1. Al3InNi2 (Pn-3m): DFT-PBEsol volume of the conventional unit cell (12 atoms) 192.2 Å³, volume per atom 16.01 Å³
2. Ag3Li17Sn6 (P31m): r2SCAN+rVV10 cell volume 469.8 Å³, number of formula units Z 1
3. InNSr (P4/nmm): hybrid DFT (HSE06) unit cell volume 124.9 Å³, number of formula units Z 2
4. HgSSeZn (R3m): DFT-PBEsol unit cell volume (hexagonal axes) 284.8 Å³, number of formula units Z 3
5. F2HNa (Pnnm): DFT (r2SCAN) unit-cell volume (8 atoms) 85.74 Å³, volume per atom 10.72 Å³
6. FeLiN (P63mc): DFT-PBE unit cell volume 65.56 Å³, number of atoms in the cell 6
7. PbS (I4/mmm): vdW-DF3-opt1 volume of the unit cell 104.5 Å³, number of formula units Z 2
8. Nb5W2 (R-3m): DFT (r2SCAN) cell volume V (hexagonal axes) 363.4 Å³, number of formula units Z 3